We ran DFT-HSE06 on FrUCl₆ in R3̄m, #166 and found that its theoretical lowest direct bandgap is 3.67 eV.
When CaP₅ in P2₁/m, #11 is calculated with DFT-r2SCAN, the real part of the dielectric function at 633 nm is 8.5 and the optical dielectric constant (imaginary part, 633 nm) is 6.8.